Simulation summary

Sr4LaMn5O13 in Pm, No. 6 / r2SCAN+U / minimum manganese–oxygen bond distance d_min 1.86 Å / minimum lanthanum–oxygen bond distance d_min 2.49 Å / minimum strontium–oxygen bond distance d_min 2.58 Å
C12H10CuIN4 in P-1 / r2SCAN+rVV10 / minimum carbon–hydrogen bond distance d_min 1.08 Å / minimum carbon–nitrogen bond distance d_min 1.32 Å / C–C nearest-neighbor distance 1.36 Å / minimum copper–nitrogen bond distance d_min 1.90 Å / minimum copper–iodine bond distance d_min 2.64 Å
C16H14Cl2N2 in P-1, No. 2 / r2SCAN+rVV10 / minimum carbon–hydrogen bond distance d_min 1.08 Å / C–C nearest-neighbor distance 1.38 Å / minimum carbon–nitrogen bond distance d_min 1.42 Å / minimum carbon–chlorine bond distance d_min 1.74 Å
Dy5Ru19P12 in P-62m, No. 189 / r2SCAN / minimum ruthenium–phosphorus bond distance d_min 2.26 Å / minimum dysprosium–phosphorus bond distance d_min 2.96 Å / minimum dysprosium–ruthenium bond distance d_min 3.02 Å